First-principles data

r2SCAN with HSE06 band edges gives Ru_Zr in tetragonal zirconium oxide (remark: further charges may be stable) a no. of unpaired e⁻ (charge +4) of 2, a no. of unpaired e⁻ (charge +2) of 2, a no. of unpaired e⁻ (charge +1) of 3, a no. of unpaired e⁻ (charge 0) of 0.00, a no. of unpaired e⁻ (charge -1) of 1 and a no. of unpaired e⁻ (charge -4) of 0.00.